Calculated properties

Cu2ZnSiTe2Se2 (C2) | r2SCAN+rVV10 | net spin moment 0.00 μ_B/atom
CaCuGa (C2/m) | DFT-r2SCAN (remark: metallic, and in good metals electrons carry most of the heat) | K/G 1.92 | longitudinal acoustic velocity 4.54 km s⁻¹ | shear wave velocity 2.52 km s⁻¹ | average elastic wave velocity vm 2.80 km s⁻¹ | characteristic Debye temperature Θ 310 K | κph,min 0.73 W/m·K
LaTmS3 (P21/m) | DFT-r2SCAN | mean Bader charge on lanthanum atoms 1.93 e | mean Bader charge on thulium atoms 1.98 e | mean Bader charge on sulfur atoms -1.30 e
Mn2RhS4 (P4122) | DFT-r2SCAN (remark: With all its spins parallel, the crystal lies 52 meV per spin above this order in r2SCAN, which is far more than in the model. So its spins don't follow the model, and none of these values can be relied on) | Curie–Weiss temperature -210 K
Cs2NaGaP2 (Ibam) | r2SCAN+rVV10 | volume 28.6 A^3/atom
HfZrPdS6 (P1), (010) biaxial strain, ε = +1% | HSE06+D3 | longest Pd–X distance (X = first-shell neighbor) 2.366 angstrom | εzz (z normal to the (010) plane) -1.594 %
TiNi4Cu3 (I4/mmm), (100) surface, thickness t = 7.3 Å | DFT-r2SCAN | DOS within ~0.2 eV of EF 0.555 states/eV per atom
SrRhSn4 (Cmcm) | DFT-r2SCAN | calculated bandgap 0.00 eV
Cu2HfSn (P63/mmc) | DFT-r2SCAN | principal EFG component Vzz at the Cu site -2.02 ×10²¹ V/m² | EFG asymmetry (Cu) 0.00 | size of the Cu NMR quadrupolar coupling CQ 10.7 MHz | highest pure quadrupole resonance frequency of copper 5.37 MHz | principal EFG component Vzz at the Hf site 0.61 ×10²¹ V/m² | EFG asymmetry (Hf) 0.00
Ca3Ag3Zn8 (Immm) | DFT-r2SCAN | small-sphere absorption in water over the 400–700 nm range 19 μm²/μm³ | small-sphere absorption in water over the 700–1350 nm range 3.0 μm²/μm³
Y3ZrFe8 (R3m) | DFT-r2SCAN | magnetisation μ0M 0.84 T | spin polarization ratio at the Fermi level -54 %
ZnIn2O4 (Pnma), T = 600 K | DFT-r2SCAN | cutoff frequency for 50% of the phonon heat transport in 100 nm grains 71 cm⁻¹ | cutoff frequency for 90% of the phonon heat transport in 100 nm grains 199 cm⁻¹
CrPd5Au2 (I4/mmm) | DFT-r2SCAN | DOS at EF 0.86 per eV per atom
SrAuScSe3 (P21/m), conduction-band electrons | r2SCAN+SOC (remark: The undoped crystal's own electrons and holes change the coefficient by 10 μV/K or more up to 10¹⁹ per cm³ at 300 K, up to 10²⁰ at 600 K and up to 10²⁰ at 900 K, and the second set's often at heavier doping and lower temperature too. Those values hang on the gap, and on giving electrons and holes the same relaxation time. r2SCAN usually makes a gap too narrow. HSE06 gives these bands a gap of 0.50 eV) | largest ratio of power factor to scattering time at 300 K with a thermopower of at least 100 μV/K in magnitude 4.0 ×10¹⁰ W/(m K² s)
HfP2O6Cl2 (P-3m1) | r2SCAN+rVV10 | electron effective mass m* 1.10 m₀
CdHg3PbSe5 (Imm2) | DFT-r2SCAN | formation energy from the elements -0.36 eV/atom